Calculated properties

tetragonal strontium zinc germanide SrZn2Ge2(100) in #129 (8.7 Å slab) was studied in r2SCAN, where its mean distance to the closest neighbouring atom equals 2.687 angstrom, its vertical distance between the film's topmost and bottommost nuclei equals 6.870 angstrom and its smallest interatomic separation equals 2.460 angstrom.
Within r2SCAN, triclinic barium germanate in #2 is found to have a total magnetic moment per atom of 0.00 μB/atom.
hexagonal ordered Ta0.25Nb0.75Te2 in #187 was studied in r2SCAN+rVV10, where its magnetization equals 0.004 T and its spin polarisation at the Fermi level equals -5 %.
Within HSE06 with spin–orbit coupling, hole-type charge carriers in orthorhombic ordered GeTe0.8S0.2 in #44 is found to have a thermoelectric power at 600 K and a carrier density of 1e+18 cm⁻³ of 430 μV/K, a thermoelectric power at 600 K and a carrier density of 1e+19 cm⁻³ of 296 μV/K, a thermoelectric power at 600 K and a carrier density of 1e+20 cm⁻³ of 156 μV/K and a thermoelectric power at 600 K and a carrier density of 1e+21 cm⁻³ of 67 μV/K.
Within HSE06 with spin–orbit coupling, hole-type charge carriers in tetragonal tristrontium silicate in #130 is found to have a thermoelectric power at room temperature and a carrier density of 1e+18 cm⁻³ of 778 μV/K, a thermoelectric power at room temperature and a carrier density of 1e+19 cm⁻³ of 580 μV/K, a thermoelectric power at room temperature and a carrier density of 1e+20 cm⁻³ of 383 μV/K and a thermoelectric power at room temperature and a carrier density of 1e+21 cm⁻³ of 194 μV/K.
Within r2SCAN, monoclinic intermetallic LaNiIn in #12 is found to have an imaginary dielectric function ε2 (interband only) at 0.5 eV of 43, an imaginary dielectric function ε2 (interband only) at 0.75 eV of 37, an imaginary dielectric function ε2 (interband only) at 1 eV of 29, an imaginary dielectric function ε2 (interband only) at 1.25 eV of 27, an imaginary dielectric function ε2 (interband only) at 1.5 eV of 23 and an imaginary dielectric function ε2 (interband only) at 2 eV of 19.
tetragonal barium magnesium zinc germanide Ba4MgZn3Ge4 in #121 was studied in r2SCAN, where its calculated bandgap equals 0.00 eV.
tetragonal barium yttrium manganese oxide BaYMn2O5 in #123 was studied in HSE06, where its calculated bandgap equals 0.00 eV.